PET-OMat-S (machine-learned potential) run on Mg2Pb3 (R-3m) finished: lowest ω_opt(Γ) (< 0 if imaginary) = 16.52 cm⁻¹
r2SCAN run on SrThCu2Si2 (P-3m1, no. 164) finished: total DOS at the Fermi energy calculated with SOC = 0.29 per eV per atom
r2SCAN+rVV10 run on rhombohedral ScCl3(0001) grown on monoclinic V2O5(001) finished: ideal work of separation = 0.154 J/m², shortest distance across the interface = 3.14 Å, interface dipole Δ = -0.0158 eV
r2SCAN with HSE06 band edges run on La2O2Te (I4/mmm, no. 139), tellurium-on-oxygen antisite, in the growth that favours it most finished: E_f(q = +2, E_F = E_VBM) = 4.17 eV, E_f(q = +1, E_F = E_VBM) = 4.42 eV, E_f(q = 0, E_F = E_VBM) = 4.73 eV
r2SCAN run on Ba4Hg3Tl (I4/mmm) finished: CIE 1976 lightness = 84, CIELAB a* (+ red, − green) = 0.00, colour coordinate b* = -1, CIELAB chroma C* = 1
r2SCAN run on Mn4Al11 (P-1, no. 2) finished: reflectivity (450 nm) = 52 %, reflectivity (550 nm) = 51 %, reflectivity (633 nm) = 53 %, reflectivity (650 nm) = 53 %
r2SCAN run on Ag3BiS3 (R-3, no. 148) finished: theoretical SOC-corrected minimum direct gap = 0.89 eV
HSE06 + spin-orbit coupling run on AgMg2InTe4 (I-42m, no. 121) finished: intrinsic Seebeck coefficient along the a axis at 900 K = -597 μV/K, Seebeck tensor component S_cc at 900 K without doping = -535 μV/K
HSE06 run on Ta2WRu2 (I4mm, no. 107), on the lattice of Ta2WMo2 finished: DOS within ~0.2 eV of E_F = 0.809 states/eV per atom
r2SCAN+U run on NaMgNpBr6 (P-31c, no. 163) finished: convex hull distance ΔE_hull = 37 meV atom⁻¹, crystallographic density D_x = 4.41 g/cm3
r2SCAN run on Hf3AuN (Cmcm, no. 63) finished: reflectivity (450 nm) = 48 %, reflectivity (550 nm) = 50 %, reflectivity (633 nm) = 49 %, reflectivity (650 nm) = 48 %
r2SCAN run on Sc3B4C (Cm, no. 8) finished: magnetic moment per atom = 0.00 Bohr magnetons per atom
r2SCAN run on WMnIr2 (P4/mmm, no. 123) finished: optical dielectric constant (real part, 633 nm) = 15, absorptive part ε_2 of the complex permittivity for 633 nm light = 40
r2SCAN run on SmNi2Si2 (I4/mmm) finished: optical dielectric constant (real part, 633 nm) = -0.94, absorptive part ε_2 of the complex permittivity for 633 nm light = 9.5
r2SCAN+rVV10 run on Sr4GeBr4 (C2/m, no. 12) finished: hole eff. mass (b direction) = 0.27 m0, m* of holes at 7° from the normal to (100) = 12 m0, m* of holes at 7° from the c-axis = 20 m0
r2SCAN+rVV10 run on Tl4La3PuS8 (R-3m, no. 166) finished: first-neighbor distance r(Pu–S) = 2.82 Å, first-neighbor distance r(La–S) = 2.88 Å, first-neighbor distance r(Tl–S) = 3.24 Å